Simulation summary

With r2SCAN, we obtain for the Nb-Ru-Pt-Zn compound NbRuPtZn [I-4m2] an elastic stiffness C11 of 284 GPa, an elastic stiffness C12 of 201 GPa, an elastic stiffness C13 of 205 GPa, an elastic stiffness C33 of 318 GPa, an elastic stiffness C44 of 105 GPa and an elastic stiffness C66 of 157 GPa.
With r2SCAN+U, we obtain for FeNb3P6O24 [R3] an elastic stiffness C15 of -1.8 GPa.
Calculations on Ca2Pd2In [C2/c] with r2SCAN yield an elastic stiffness C44 of 23.8 GPa, an elastic stiffness C55 of 31.5 GPa, an elastic stiffness C66 of 27.9 GPa, an elastic stiffness C15 of -11.6 GPa, an elastic stiffness C25 of 3.5 GPa and an elastic stiffness C35 of -6.6 GPa.
Calculations on the yttrium scandium zirconium nitride YSc2Zr3N6 [C2/m] with r2SCAN yield an elastic stiffness C11 of 448 GPa, an elastic stiffness C12 of 114 GPa, an elastic stiffness C13 of 123 GPa, an elastic stiffness C22 of 448 GPa, an elastic stiffness C23 of 124 GPa and an elastic stiffness C33 of 432 GPa.
Calculations on the magnesium vanadium oxide MgV4O10 [P-1] with r2SCAN+U yield an elastic stiffness C44 of 44.9 GPa, an elastic stiffness C55 of 20.8 GPa, an elastic stiffness C66 of 16.2 GPa, an elastic stiffness C14 of -0.5 GPa, an elastic stiffness C15 of -13.2 GPa and an elastic stiffness C16 of -6.9 GPa.
With r2SCAN, we obtain for Ba3Pb2B3O9Br [C2221] an elastic stiffness C11 of 75.9 GPa, an elastic stiffness C12 of 31.4 GPa, an elastic stiffness C13 of 43.5 GPa, an elastic stiffness C22 of 84.6 GPa, an elastic stiffness C23 of 38.9 GPa and an elastic stiffness C33 of 87.4 GPa.
With r2SCAN, we obtain for the Ba-Pd-Ag compound Ba6PdAg [R-3] an elastic stiffness C15 of 1.2 GPa.
Calculations on the Zr-Fe-Zn compound Zr8Fe2Zn [C2/m] with r2SCAN yield an elastic stiffness C11 of 137 GPa, an elastic stiffness C12 of 77.4 GPa, an elastic stiffness C13 of 60.9 GPa, an elastic stiffness C22 of 125 GPa, an elastic stiffness C23 of 69.7 GPa and an elastic stiffness C33 of 150 GPa.
With r2SCAN, we obtain for MoLaON2 [P21/c] an elastic stiffness C46 of -0.3 GPa.
With r2SCAN+rVV10, we obtain for HfSbSe4 [C2/m] an elastic stiffness C11 of 34.4 GPa, an elastic stiffness C12 of 16.4 GPa, an elastic stiffness C13 of 24.9 GPa, an elastic stiffness C22 of 98.1 GPa, an elastic stiffness C23 of 23.3 GPa and an elastic stiffness C33 of 85.0 GPa.
Calculations on the magnesium manganese vanadium oxide MgMn2V2O8 [Amm2] with r2SCAN+U yield an elastic stiffness C44 of 37.2 GPa, an elastic stiffness C55 of 42.8 GPa and an elastic stiffness C66 of 30.4 GPa.
With r2SCAN, we obtain for Bi2Ti3P6O24 [R3] an elastic stiffness C11 of 97.6 GPa, an elastic stiffness C12 of 25.8 GPa, an elastic stiffness C13 of 48.9 GPa, an elastic stiffness C33 of 100 GPa, an elastic stiffness C44 of 38.8 GPa and an elastic stiffness C14 of 7.0 GPa.